Computed values

- Zr3Co2PtAl3 (space group P-62m): r2SCAN EFG Vzz (Zr) 4.37 ×10²¹ V/m², EFG asymmetry (Zr) 0.69, magnitude of CQ(Zr) 18.6 MHz, highest nuclear quadrupole resonance frequency of zirconium 5.18 MHz, EFG Vzz (Co) 9.82 ×10²¹ V/m², EFG asymmetry (Co) 0.00
- SrMg2IrGa (space group P4/mmm): r2SCAN EFG Vzz (Sr) -1.25 ×10²¹ V/m², EFG asymmetry (Sr) 0.00, magnitude of CQ(Sr) 9.19 MHz, highest nuclear quadrupole resonance frequency of strontium 1.53 MHz, EFG Vzz (Mg) -4.82 ×10²¹ V/m², EFG asymmetry (Mg) 0.29
- CoNi2 (space group P21/m): r2SCAN EFG Vzz (Co) 1.57 ×10²¹ V/m², EFG asymmetry (Co) 0.34, magnitude of CQ(Co) 15.9 MHz, highest nuclear quadrupole resonance frequency of cobalt 3.37 MHz
- Nb₅H₄ (niobium hydride) (space group I4/m): r2SCAN EFG Vzz (H) -0.46 ×10²¹ V/m², EFG asymmetry (H) 0.08, magnitude of CQ(H) 0.032 MHz, highest nuclear quadrupole resonance frequency of hydrogen 0.024 MHz
- Cs₂Rb₃SrBr₆ (cesium rubidium strontium bromide) (space group C2/m): r2SCAN+rVV10 EFG Vzz (Cs) 3.07 ×10²¹ V/m², EFG asymmetry (Cs) 0.31, magnitude of CQ(Cs) 0.255 MHz, highest nuclear quadrupole resonance frequency of cesium 0.054 MHz, EFG Vzz (Sr) -0.93 ×10²¹ V/m², EFG asymmetry (Sr) 0.07
- GaSnI₂Cl (space group Cmcm): r2SCAN+rVV10 EFG Vzz (Ga) -1.14 ×10²¹ V/m², EFG asymmetry (Ga) 0.21, magnitude of CQ(Ga) 4.71 MHz, highest nuclear quadrupole resonance frequency of gallium 2.37 MHz, EFG Vzz (Sn) 9.69 ×10²¹ V/m², EFG asymmetry (Sn) 0.07
- RbNd2CuS4 (space group Cmcm): r2SCAN EFG Vzz (Rb) -1.87 ×10²¹ V/m², EFG asymmetry (Rb) 0.20, magnitude of CQ(Rb) 6.05 MHz, highest nuclear quadrupole resonance frequency of rubidium 3.04 MHz, EFG Vzz (Cu) -2.28 ×10²¹ V/m², EFG asymmetry (Cu) 0.61
- ε-titanium hydride: r2SCAN EFG Vzz (Ti) -0.14 ×10²¹ V/m², EFG asymmetry (Ti) 0.00, magnitude of CQ(Ti) 0.855 MHz, highest nuclear quadrupole resonance frequency of titanium 0.183 MHz, EFG Vzz (H) 0.01 ×10²¹ V/m²
- La2Rh2Ir3B4 (space group Fmmm): r2SCAN EFG Vzz (B) 0.51 ×10²¹ V/m², EFG asymmetry (B) 0.80, magnitude of CQ(B) 0.504 MHz, highest nuclear quadrupole resonance frequency of boron 0.278 MHz
- ScRu₂GaC (scandium ruthenium gallium carbide) (space group Cmcm): r2SCAN EFG Vzz (C) -3.24 ×10²¹ V/m², EFG asymmetry (C) 0.24
- CaMg2Rh2 (space group P4/mbm): r2SCAN EFG Vzz (Ca) 4.38 ×10²¹ V/m², EFG asymmetry (Ca) 0.00, magnitude of CQ(Ca) 4.32 MHz, highest nuclear quadrupole resonance frequency of calcium 0.925 MHz, EFG Vzz (Mg) 0.86 ×10²¹ V/m², EFG asymmetry (Mg) 0.72
- Hf-Co-In compound Hf₅Co₄In (space group P4/mmm): r2SCAN EFG Vzz (In) -7.80 ×10²¹ V/m², EFG asymmetry (In) 0.00, magnitude of CQ(In) 146 MHz, highest nuclear quadrupole resonance frequency of indium 24.3 MHz
- orthorhombic indium molybdate: r2SCAN EFG Vzz (In) 1.05 ×10²¹ V/m², EFG asymmetry (In) 0.12, magnitude of CQ(In) 19.6 MHz, highest nuclear quadrupole resonance frequency of indium 3.27 MHz
- Mg-Ni compound MgNi (space group P6₃/mmc): r2SCAN EFG Vzz (Ni) -3.39 ×10²¹ V/m², EFG asymmetry (Ni) 0.43, magnitude of CQ(Ni) 13.3 MHz, highest nuclear quadrupole resonance frequency of nickel 6.84 MHz
- Hf2Ru5B2Sb (space group P4/mbm): r2SCAN EFG Vzz (Hf) 9.92 ×10²¹ V/m², EFG asymmetry (Hf) 0.56, magnitude of CQ(Hf) 809 MHz, highest nuclear quadrupole resonance frequency of hafnium 168 MHz, EFG Vzz (B) 0.15 ×10²¹ V/m², EFG asymmetry (B) 0.94
- Zr-Co-Pt compound ZrCo₂Pt (space group P4/mmm): r2SCAN EFG Vzz (Zr) 2.08 ×10²¹ V/m², EFG asymmetry (Zr) 0.00, magnitude of CQ(Zr) 8.83 MHz, highest nuclear quadrupole resonance frequency of zirconium 2.65 MHz, EFG Vzz (Co) 4.68 ×10²¹ V/m²
- Ba-La-Ag compound BaLaAg₂ (space group P2₁/m): r2SCAN EFG Vzz (Ba) -8.18 ×10²¹ V/m², EFG asymmetry (Ba) 0.95, magnitude of CQ(Ba) 46.7 MHz, highest nuclear quadrupole resonance frequency of barium 26.6 MHz, EFG Vzz (La) 6.07 ×10²¹ V/m², EFG asymmetry (La) 0.54
- SrMg2CoGa (space group P4/mmm): r2SCAN EFG Vzz (Ga) -15.3 ×10²¹ V/m², EFG asymmetry (Ga) 0.00, magnitude of CQ(Ga) 63.2 MHz, highest nuclear quadrupole resonance frequency of gallium 31.6 MHz
- MgRh4Zn7 (space group P-1): r2SCAN EFG Vzz (Mg) -2.75 ×10²¹ V/m², EFG asymmetry (Mg) 0.83, magnitude of CQ(Mg) 13.3 MHz, highest nuclear quadrupole resonance frequency of magnesium 3.61 MHz
- Sr-Ca-Ir-Pt compound Sr₂Ca₆IrPt (space group Fm-3m): r2SCAN EFG Vzz (Pt) 0.00 ×10²¹ V/m²
- Fr₂NiO₂ (francium nickel oxide) (space group I4/mmm): r2SCAN+U+rVV10 EFG Vzz (O) -0.37 ×10²¹ V/m², EFG asymmetry (O) 0.01, magnitude of CQ(O) 0.232 MHz, highest nuclear quadrupole resonance frequency of oxygen 0.070 MHz
- Y-Ag-Zn compound YAg₂Zn (space group Cmcm): r2SCAN EFG Vzz (Y) -3.82 ×10²¹ V/m², EFG asymmetry (Y) 0.10, EFG Vzz (Zn) 4.60 ×10²¹ V/m², EFG asymmetry (Zn) 0.20, magnitude of CQ(Zn) 13.6 MHz, highest nuclear quadrupole resonance frequency of zinc 4.04 MHz
- Pb2MgWO6 (space group Fm-3m): r2SCAN EFG Vzz (Pb) 0.00 ×10²¹ V/m², EFG Vzz (Mg) 0.00 ×10²¹ V/m², EFG Vzz (W) 0.00 ×10²¹ V/m², EFG Vzz (O) -0.50 ×10²¹ V/m², EFG asymmetry (O) 0.00, magnitude of CQ(O) 0.311 MHz
- K₂ZnCl₂F₂ (space group I4/mmm): r2SCAN EFG Vzz (K) 1.27 ×10²¹ V/m², EFG asymmetry (K) 0.00, magnitude of CQ(K) 1.85 MHz, highest nuclear quadrupole resonance frequency of potassium 0.926 MHz, EFG Vzz (Zn) -3.34 ×10²¹ V/m², EFG asymmetry (Zn) 0.00
- orthorhombic perovskite NaCoF₃: r2SCAN+U EFG Vzz (Na) -0.69 ×10²¹ V/m², EFG asymmetry (Na) 0.47, magnitude of CQ(Na) 1.75 MHz, highest nuclear quadrupole resonance frequency of sodium 0.905 MHz, EFG Vzz (Co) 9.54 ×10²¹ V/m², EFG asymmetry (Co) 0.32
- Nb3W2Mo2 (space group R-3m): r2SCAN EFG Vzz (W) -1.95 ×10²¹ V/m², EFG asymmetry (W) 0.00, EFG Vzz (Mo) -0.28 ×10²¹ V/m², EFG asymmetry (Mo) 0.00, magnitude of CQ(Mo) 0.150 MHz, highest nuclear quadrupole resonance frequency of molybdenum 0.045 MHz
- Cr4GeC2S (space group P-6m2): r2SCAN EFG Vzz (Ge) -19.1 ×10²¹ V/m², EFG asymmetry (Ge) 0.00, magnitude of CQ(Ge) 90.6 MHz, highest nuclear quadrupole resonance frequency of germanium 15.1 MHz, EFG Vzz (C) 0.18 ×10²¹ V/m², EFG asymmetry (C) 0.00
- CuPS4 (space group C2/c): r2SCAN+rVV10 EFG Vzz (Cu) -6.93 ×10²¹ V/m², EFG asymmetry (Cu) 0.17, magnitude of CQ(Cu) 36.8 MHz, highest nuclear quadrupole resonance frequency of copper 18.5 MHz, EFG Vzz (P) -0.74 ×10²¹ V/m², EFG asymmetry (P) 0.39
- AgCrGeSe3 (space group Cmcm): r2SCAN EFG Vzz (Ge) -8.12 ×10²¹ V/m², EFG asymmetry (Ge) 0.55, magnitude of CQ(Ge) 38.5 MHz, highest nuclear quadrupole resonance frequency of germanium 6.25 MHz
- LiTeO2Br (space group P21/m): r2SCAN+rVV10 EFG Vzz (Li) 0.171 ×10²¹ V/m², EFG asymmetry (Li) 0.28, magnitude of CQ(Li) 0.165 MHz, highest nuclear quadrupole resonance frequency of lithium 0.084 MHz, EFG Vzz (Te) -53.6 ×10²¹ V/m², EFG asymmetry (Te) 0.32
- CoRh2Ir (space group Cm): r2SCAN EFG Vzz (Co) -3.94 ×10²¹ V/m², EFG asymmetry (Co) 0.17, magnitude of CQ(Co) 40.0 MHz, highest nuclear quadrupole resonance frequency of cobalt 8.55 MHz
- Rb₂GaAlS₄ (rubidium gallium aluminum sulfide) (space group Fddd): r2SCAN+rVV10 EFG Vzz (Rb) 3.33 ×10²¹ V/m², EFG asymmetry (Rb) 0.35, magnitude of CQ(Rb) 10.8 MHz, highest nuclear quadrupole resonance frequency of rubidium 5.49 MHz, EFG Vzz (Ga) -1.85 ×10²¹ V/m², EFG asymmetry (Ga) 0.25